DFT results

Calculations on AgScSe$_2$ (P$\bar{3}$m1, trigonal) (temperature: 300) with GGA-PBEsol yield a c-axis lattice thermal conductivity at room temperature (BTE, PBEsol) of 0.88 W/(m·K).